PET-OMat, harmonic, at constant volume, on a structure that the potential relaxed and DFT didn't predicts that hafnium vanadium nitride (Hf2VN4) in No. 194 has a harmonic phonon heat capacity at 298 K calculated with a machine-learned potential of 133.0 J/(mol K).
r²SCAN predicts that the Sc-Ru-Sn compound Sc4Ru2Sn5 in No. 10 has an energy above the convex hull of 85 meV atom⁻¹, a cohesive energy per atom of 4.62 eV per atom, an electronic DOS g(EF) of 0.51 per eV per atom, a band-structure Sommerfeld coefficient γ_band of 13.3 mJ/(mol K²), a theoretical density of 6.90 g/cm³ and a DFT+SOC formation energy of -0.528 eV per atom.